Computed values

compound & space group & theory & result \\
\hline
GeSe & #186 & HSEsol & volume of the conventional unit cell (4 atoms) 127.3 Å³ \\
Ba₃AsBr₃ & P2/m, monoclinic & r²SCAN+rVV10 & volume of the conventional unit cell 263.8 Å³; number of formula units Z 1; volume per atom 37.68 Å³ \\
Ta$_3$WO$_8$ & #65 & r2SCAN & volume of the conventional unit cell 278.7 Å³; number of atoms in the cell 24 \\
Rh$_4$As$_4$TeSe$_3$ & #146 & r2SCAN & volume of the conventional unit cell (hexagonal axes) 659.0 Å³; number of formula units Z 3; volume per atom 18.30 Å³ \\
TaAs & #109 & r2SCAN & volume of the conventional unit cell 139.1 Å³; number of atoms in the cell 8 \\
Cu₂ZnTiTe₄ & P3₁, trigonal & r2SCAN & volume of the conventional unit cell (24 atoms) 654.7 Å³ \\
B2 NiMn & - & r2SCAN & volume of the conventional unit cell (2 atoms) 24.86 Å³ \\
TaNb$_2$AuC$_2$S & #160 & PBEsol & volume of the conventional unit cell (hexagonal axes, Z = 3) 289.8 Å³ \\